Computed values

At the r2SCAN+rVV10 level, Cu3TaTe4 [I-42m] shows a bulk modulus of 61 GPa.
At the GGA-PBEsol level, TaNb3Mn8Sn4 [Pm-3m] shows a bulk modulus of 218 GPa.
At the GGA-PBEsol level, Rh2CuSn [P4/mmm] shows a bulk modulus of 201 GPa.
According to GGA-PBEsol, CsK2LaI6 [R3] has a bulk modulus of 8 GPa.
At the r2SCAN meta-GGA level, CoNi2Pt4Cu [P4mm] shows a bulk modulus of 228 GPa.
According to r2SCAN meta-GGA, CoNi2RhIr [P2_1/m] has a bulk modulus of 240 GPa.
At the r2SCAN meta-GGA level, Mn9Si7N16 [P-4] shows a bulk modulus of 187 GPa.
According to PET-OMat-S (machine-learned potential), Y3Co2In4 [P-6] has a bulk modulus of 72 GPa.
According to r2SCAN meta-GGA, La3Ga5HfO14 [P321] has a bulk modulus of 136 GPa.
According to r2SCAN meta-GGA, NaVOF4·H2O [Pna2_1] has a bulk modulus of 21 GPa.
According to r2SCAN+rVV10, Tl16Hg7TaTe16 [P1] has a bulk modulus of 23 GPa.
According to r2SCAN+D4, V2O5 [C2/m] has a bulk modulus of 46 GPa. Experiment gives V2O5 (Pmmn) a bulk modulus of 50 GPa.